Computed values

r2SCAN meta-GGA predicts that Zr4SiC2P in P-6m2 has an ε″ (interband, 3 eV) of 14 and an ε″ (interband, 5 eV) of 8.6. r²SCAN+U gives rhombohedral LiV$_2$O$_4$ in R$\bar{3}$m, rhombohedral an ε″ (interband, 3 eV) of 0.15 and an ε″ (interband, 5 eV) of 3.5.